Computed values

Q: What does r²SCAN give for tetragonal La2Ir4AuGe3 (space group P-4m2)?
A: The resistivity times mean free path along worst axis is 54.6 ×10⁻¹⁶ Ω m².

Task: estimate the r2SCAN+rVV10 result for monoclinic K2U2NpS6 (space group C2/m).
Answer: site moments (U) 2.28 μB and site moments (Np) 3.58 μB

Q: What does HSE06 + SOC give for free carriers (electrons) in orthorhombic Zr3O3N2 (space group Cmcm)?
A: The highest power factor over relaxation time (300 K) is 11 ×10¹⁰ W/(m K² s), the highest power factor over relaxation time (600 K) is 28 ×10¹⁰ W/(m K² s) and the highest power factor over relaxation time (900 K) is 43 ×10¹⁰ W/(m K² s).

Q: What does r2SCAN+rVV10 give for hexagonal ZnS (space group P6_222)?
A: The density is 4.61 g/cm³, the energy above competing phases is 170 meV/atom and the cohesive energy is 3.18 eV/atom.
As measured, ZnS (wurtzite, P63mc) has a density of 4 g/cm³ (293 to 298 K). As measured, ZnS (zinc blende, F-43m) has a cohesive energy of 609 kJ/mol.